DFT results

| Compound | Space group | Functional | Cell volume per atom [Å³/atom] |
|---|---|---|---|
| Ba2CN2Cl2 | C2/m | GGA-PBEsol | 24.0 |